Simulation summary

- Fe2LaPbO6 (Imm2, orthorhombic): r²SCAN+U energy above hull 83 meV/atom, states at Fermi level 0.11 per eV per atom, unenhanced Sommerfeld coefficient 2.6 mJ/(mol K²), density 7.70 g/cm³, formation energy with spin-orbit coupling -2.035 eV/atom
- RuMoVNb (P4mm, tetragonal): DFT-r2SCAN energy above hull 51 meV/atom, cohesive energy 6.00 eV/atom, states at Fermi level 0.40 per eV per atom, unenhanced Sommerfeld coefficient 3.76 mJ/(mol K²), density 9.40 g/cm³
- MgZn2Ga8 (C2/m): DFT-r2SCAN energy above hull 110 meV/atom, cohesive energy 2.42 eV/atom, states at Fermi level 0.34 per eV per atom, unenhanced Sommerfeld coefficient 8.8 mJ/(mol K²), density 6.21 g/cm³
- Zn2Pt3Hf2 (C2/m, monoclinic): DFT-r2SCAN energy above hull 80 meV/atom, cohesive energy 5.55 eV/atom, states at Fermi level 0.31 per eV per atom, unenhanced Sommerfeld coefficient 5.18 mJ/(mol K²), density 14.89 g/cm³, formation energy with spin-orbit coupling -0.859 eV/atom
- BeCo2Ge (Fm-3m, cubic): DFT-r2SCAN energy above hull 0.0 meV/atom, cohesive energy 4.47 eV/atom, states at Fermi level 0.29 per eV per atom, unenhanced Sommerfeld coefficient 2.72 mJ/(mol K²), density 8.17 g/cm³
- AlAuAg2Y4 (R-3m, rhombohedral): DFT-r2SCAN energy above hull 9 meV/atom, cohesive energy 4.17 eV/atom, states at Fermi level 0.66 per eV per atom, unenhanced Sommerfeld coefficient 12.40 mJ/(mol K²), density 6.98 g/cm³, formation energy with spin-orbit coupling -0.526 eV/atom
- AgPdLaGe2 (I-4m2, tetragonal): DFT-r2SCAN energy above hull 19 meV/atom, cohesive energy 4.42 eV/atom, states at Fermi level 0.36 per eV per atom, unenhanced Sommerfeld coefficient 4.30 mJ/(mol K²), density 8.23 g/cm³
- Ti3YSr4O12 (Im-3m, cubic): DFT-r2SCAN energy above hull 99 meV/atom, cohesive energy 6.26 eV/atom, states at Fermi level 0.30 per eV per atom, unenhanced Sommerfeld coefficient 14.2 mJ/(mol K²), density 4.94 g/cm³
- Ni9CuSn2 (P4/mmm): DFT-r2SCAN energy above hull 45 meV/atom, cohesive energy 4.40 eV/atom, states at Fermi level 0.84 per eV per atom, unenhanced Sommerfeld coefficient 23.8 mJ/(mol K²), density 9.59 g/cm³, formation energy with spin-orbit coupling -0.044 eV/atom
- Pt12RuMn3 (P4/mmm, tetragonal): DFT-r2SCAN energy above hull 19 meV/atom, cohesive energy 5.64 eV/atom, states at Fermi level 0.72 per eV per atom, unenhanced Sommerfeld coefficient 27.2 mJ/(mol K²), density 17.99 g/cm³, formation energy with spin-orbit coupling -0.358 eV/atom
- InPd12Zr3 (P4/mmm, tetragonal): DFT-r2SCAN energy above hull 0.0 meV/atom, cohesive energy 5.07 eV/atom, states at Fermi level 0.15 per eV per atom, unenhanced Sommerfeld coefficient 5.6 mJ/(mol K²), density 10.82 g/cm³
- ordered HgSe0.5S0.5 (I-42d, tetragonal): r²SCAN+rVV10 energy above hull 35 meV/atom, cohesive energy 2.03 eV/atom, states at Fermi level 0.005 per eV per atom, unenhanced Sommerfeld coefficient 0.026 mJ/(mol K²), density 7.81 g/cm³, formation energy with spin-orbit coupling -0.225 eV/atom
- CeSbOS2 (P2_1/m, monoclinic): r²SCAN+rVV10 energy above hull 0.0 meV/atom, cohesive energy 5.15 eV/atom, states at Fermi level 0.66 per eV per atom, unenhanced Sommerfeld coefficient 7.85 mJ/(mol K²), density 5.54 g/cm³, formation energy with spin-orbit coupling -1.915 eV/atom
- Ga2NiCa2 (C2/m, monoclinic): DFT-r2SCAN energy above hull 42 meV/atom, cohesive energy 3.36 eV/atom, states at Fermi level 0.59 per eV per atom, unenhanced Sommerfeld coefficient 6.95 mJ/(mol K²), density 4.25 g/cm³
- Ga2Ru2CaB (P4/mmm, tetragonal): DFT-r2SCAN energy above hull 0.0 meV/atom, cohesive energy 4.96 eV/atom, states at Fermi level 0.34 per eV per atom, unenhanced Sommerfeld coefficient 4.80 mJ/(mol K²), density 6.84 g/cm³
- CuSc6I10 (P-1): r²SCAN+rVV10 energy above hull 9 meV/atom, cohesive energy 3.77 eV/atom, states at Fermi level 0.50 per eV per atom, unenhanced Sommerfeld coefficient 19.9 mJ/(mol K²), density 4.92 g/cm³, formation energy with spin-orbit coupling -1.166 eV/atom